crystal; symmetry; functional; V/N [Å3/atom]
Sr₅Zn₂Ga; I4/mcm; r2SCAN; 35.5